{"formula": "SnSiN2", "sg": "Cmce", "xc": "r2SCAN, averaged at 300 K", "avg. mh* [m_e]": 1.13}
{"formula": "LiGa2SbO6", "sg": "R3", "xc": "PBE, averaged at 300 K", "avg. mh* [m_e]": 2.99}
{"formula": "CuSi2P3", "sg": "Cc", "xc": "a calculation of effective masses (r2SCAN on HSE06's structure, without spin-orbit coupling)", "avg. mh* [m_e]": 0.60, "m*_DOS,e [m_e]": 0.80, "electron effective mass in the lightest direction [m_e]": 0.17, "largest principal value of the conduction-band effective mass tensor [m_e]": 4.98, "interband spacing to the next-higher band at the electron band edge [eV]": 0.74, "hole density-of-states effective mass [m_e]": 1.33}
{"formula": "YCd2SbO6", "sg": "R3", "xc": "r2SCAN, averaged at 300 K", "avg. mh* [m_e]": 3.88}
{"formula": "HgZnI4", "sg": "Pban", "xc": "r2SCAN, averaged at 300 K", "avg. mh* [m_e]": 1.23}
{"formula": "YInGe2O7", "sg": "C2", "xc": "a calculation of effective masses (r2SCAN on HSE06's structure, without spin-orbit coupling)", "avg. mh* [m_e]": 2.60, "m*_DOS,e [m_e]": 0.37, "electron effective mass in the lightest direction [m_e]": 0.35, "largest principal value of the conduction-band effective mass tensor [m_e]": 0.39, "interband spacing to the next-higher band at the electron band edge [eV]": 2.95, "hole density-of-states effective mass [m_e]": 2.98}
{"formula": "AsTeI", "sg": "Pc", "xc": "r2SCAN+rVV10, averaged at 300 K", "avg. mh* [m_e]": 0.32}
{"formula": "orthorhombic SiS2", "sg": "Ibam", "xc": "r2SCAN+rVV10, averaged at 300 K", "avg. mh* [m_e]": 1.81}
{"formula": "HgMnS2", "sg": "R3m", "xc": "r2SCAN+rVV10, averaged at 300 K", "avg. mh* [m_e]": 0.84}
{"formula": "CaGeI4", "sg": "P21/m", "xc": "r2SCAN, averaged at 300 K", "avg. mh* [m_e]": 2.96}
{"formula": "matlockite-type lead bromide fluoride", "xc": "r2SCAN, averaged at 300 K", "avg. mh* [m_e]": 1.09}
{"formula": "strontium orthoborate (Sr3(BO3)2)", "sg": "R-3c", "xc": "r2SCAN+rVV10, averaged at 300 K", "avg. mh* [m_e]": 2.82}
{"formula": "Ga2SeS", "sg": "P63mc", "xc": "r2SCAN, averaged at 300 K", "avg. mh* [m_e]": 0.45}
{"formula": "Ga5Te6Cl3", "sg": "Pm", "xc": "r2SCAN+rVV10, averaged at 300 K", "avg. mh* [m_e]": 0.77}
{"formula": "Al2Ge2Te5", "sg": "P-3m1", "xc": "r2SCAN+rVV10, averaged at 300 K", "avg. mh* [m_e]": 0.69}
{"formula": "ZnAu2SiSe4", "sg": "I-4", "xc": "r2SCAN+rVV10, averaged at 300 K", "avg. mh* [m_e]": 0.67}
{"formula": "LiZn3SbSe2", "sg": "Imm2", "xc": "a calculation of effective masses (r2SCAN on HSE06's structure, without spin-orbit coupling)", "avg. mh* [m_e]": 0.39, "m*_DOS,e [m_e]": 0.11, "electron effective mass in the lightest direction [m_e]": 0.11, "largest principal value of the conduction-band effective mass tensor [m_e]": 0.13, "interband spacing to the next-higher band at the electron band edge [eV]": 1.66, "hole density-of-states effective mass [m_e]": 1.37}
{"formula": "HfPI", "sg": "Pmmn", "xc": "r2SCAN+D4, averaged at 300 K", "avg. mh* [m_e]": 0.22}
{"formula": "caesium chromium tribromide (CsCrBr3)", "sg": "C2/c", "xc": "r2SCAN+rVV10, averaged at 300 K", "avg. mh* [m_e]": 6.86}
{"formula": "actinium sesquioxide (Ac2O3)", "sg": "P-3m1", "xc": "a calculation of effective masses (r2SCAN on HSE06's structure, without spin-orbit coupling)", "avg. mh* [m_e]": 1.86, "m*_DOS,e [m_e]": 0.34, "electron effective mass in the lightest direction [m_e]": 0.32, "largest principal value of the conduction-band effective mass tensor [m_e]": 0.38, "interband spacing to the next-higher band at the electron band edge [eV]": 1.57, "hole density-of-states effective mass [m_e]": 7.35}